When half-Heusler ZrRhSb(110) surface is calculated with r2SCAN, the surface energy γ is 1.7 J/m2.
We ran r2SCAN on Sc3NiRh2 (space group #123) and found that its L* is 70, its CIELAB red-green coordinate a* is 11, its yellowness (b*) is 14 and its C*_ab is 18.